First-principles data

ScSb3Se4S2 in Pm by PET-OMat-S+D3(BJ) (machine-learned potential) => conventional cell volume (Z = 1) 250.5 Å³
HfPdNi2Si4 in Pm by SevenNet-l3i5 (machine-learned potential) => cell volume (8 atoms) 112.1 Å³
SnSi2O6 in C222 by MACE-MPA-0 (machine-learned potential) => volume of the unit cell 296.7 Å³, number of atoms in the cell 18, volume per atom 16.49 Å³
ScAlAs2 in P4/mmm by r²SCAN+rVV10 => cell volume (4 atoms) 78.27 Å³
strontium tin oxide in R-3 by rigid-ion Morse (force field) => volume of the conventional unit cell (hexagonal axes) 445.4 Å³, number of atoms in the cell 30, volume per atom 14.85 Å³
yttrium oxide fluoride in Pbca by r2SCAN => conventional cell volume (48 atoms) 630.2 Å³
SrRu2C2 in Fddd by r2SCAN => unit-cell volume (40 atoms) 562.0 Å³
NbPS in Immm by PBE => unit cell volume 195.7 Å³, number of formula units Z 4
cinnabar HgTe in P3121 by r²SCAN+rVV10 => cell volume (6 atoms) 185.0 Å³, volume per atom 30.84 Å³
CsRb2Au3Sb2 in R-3m by SCAN => cell volume (hexagonal axes) 826.4 Å³, number of atoms in the cell 24
Zr4Pd7Ge6 in Im-3m by MACE-MPA-0 (machine-learned potential) => volume of the conventional unit cell 574.2 Å³, number of atoms in the cell 34
BeCdSnSiP4 in I-4 by r2SCAN => unit cell volume (Z = 2) 331.9 Å³, volume per atom 20.75 Å³
Cd2Si2As3I3 in Cm by LDA => cell volume V 505.5 Å³, number of formula units Z 2, volume per atom 25.27 Å³
NaLaHf2O6 in R3 by MS1 => conventional cell volume (hexagonal axes) 397.1 Å³, number of atoms in the cell 30
NaMnWBr6 in P312 by r²SCAN+U => unit-cell volume 272.2 Å³, number of formula units Z 1
CoAg6Al in P4/mmm by EAM (force field) (remark: not the ground state) => conventional cell volume (Z = 1) 129.8 Å³, volume per atom 16.23 Å³
MnFe5Ni in R3m by PBEsol (remark: doubtful) => cell volume V (hexagonal axes, Z = 3) 213.5 Å³, volume per atom 10.17 Å³
MnCoAl2 in P4/mmm by PBE => unit-cell volume 48.86 Å³, number of atoms in the cell 4, volume per atom 12.21 Å³
Cu2Sn3 in R-3c by r2SCAN => unit cell volume (hexagonal axes, Z = 6) 630.9 Å³
EuCd2P2 in P-3m1 by HSE06 => cell volume 117.8 Å³, number of atoms in the cell 5
ScSF in Pnma by r2SCAN => unit cell volume (12 atoms) 194.3 Å³, volume per atom 16.19 Å³
BaCa2Bi2 in P-3m1 by HSE06 => unit cell volume (5 atoms) 204.2 Å³, volume per atom 40.84 Å³
Cu2CdGeSSe3 in Cm by PBEsol => volume of the conventional unit cell (Z = 2) 348.1 Å³
Ni2C in Cmmm by r2SCAN => unit cell volume 112.0 Å³, number of atoms in the cell 12
Zn3Ru8Te19 in Cmc2_1 by r²SCAN+rVV10 => conventional cell volume (Z = 4) 2834 Å³
Sc4O in Cmce by MACE-MPA-0 (machine-learned potential) => unit-cell volume (Z = 4) 387.8 Å³, volume per atom 19.39 Å³
1T-TiSSe by optB88-vdW => volume of the unit cell (Z = 1) 62.57 Å³
PtCu6Zn in P4/mmm by MACE-MPA-0 (machine-learned potential) => cell volume V 102.2 Å³, number of formula units Z 1
trigonal Se in P3121 by MACE-MPA-0+D3(BJ) (machine-learned potential) => unit cell volume (3 atoms) 86.14 Å³, volume per atom 28.71 Å³
CaGaN in P4/nmm by BLYP => cell volume V (Z = 2) 102.5 Å³, volume per atom 17.09 Å³
C12H8O10P2W2 in P-1 by r²SCAN+rVV10 => volume of the unit cell 460.0 Å³, number of formula units Z 1
Y2LuScO6 in P-6m2 by SevenNet-l3i5 (machine-learned potential) => unit cell volume (Z = 1) 143.6 Å³, volume per atom 14.36 Å³